First-principles data

Compound  Space group  System  Functional  Calculated band gap [eV]
NiMnSb2O8  Cmmm  -  r2SCAN-L  0.32
C2Cl4N3P  Cmcm  at 0.5 GPa  HSE06+D3  4.88